| formula | space group | theory | result |
|---|---|---|---|
| trigonal gallium indium nitride (GaIn2N3) | #164 | PBE | unit cell volume 71.68 Å³; number of atoms in the cell 6 |
| rhombohedral intermetallic Sc2Co3Al | #166 | r2SCAN | volume of the unit cell (hexagonal axes, 18 atoms) 251.2 Å³ |
| monoclinic barium indium silicide (Ba2InSi3) | #8 | HSE06 | unit cell volume 338.7 Å³; number of atoms in the cell 12; volume per atom 28.23 Å³ |
| orthorhombic chromium monofluoride (CrF) | #62 | r²SCAN+U | unit-cell volume 113.6 Å³; number of atoms in the cell 8 |